compound, space group, functional, remark, result
hexagonal LuB₃O₆, P6₃, DFT (PBE), -, magnetic moment per formula unit 0.00 μB
InNb6Te3Se5, P-6, DFT (r2SCAN), -, magnetic moment 0.00 μB per formula unit
Ti2NbFe3C, I41/amd, DFT (r2SCAN), -, total spin moment per formula unit 5.16 μB
orthorhombic Sr₂IrRuFe₂Si₄, C222, DFT (r2SCAN), another spin order may be lower, total magnetic moment 2.85 μB per formula unit
YTh3N5, P3m1, DFT (r2SCAN), -, net magnetic moment 0.00 μB per formula unit
tetragonal Ni₅InTe₂, I4/mmm, DFT (r2SCAN), the magnetic order is undecided, total magnetic moment 0.00 μB per formula unit
orthorhombic FeIrNi₂, Pmm2, DFT (r2SCAN), another spin order may be lower, total magnetic moment 5.18 μB per formula unit
orthorhombic CaAl₂ThO₆, Pmma, DFT (r2SCAN), -, net magnetic moment 0.00 μB per formula unit